Calculated properties

Formula, Space group, Theory, Energy above hull [meV/atom], Cohesive energy [eV/atom], States at Fermi level [per eV per atom], Unenhanced Sommerfeld coefficient [mJ/(mol K²)], Density [g/cm³], Formation energy with spin-orbit coupling [eV/atom]
La2Ni2Sn, "Cmmm, no. 65", r²SCAN, 58, 4.60, 0.75, 8.90, 7.45, -0.521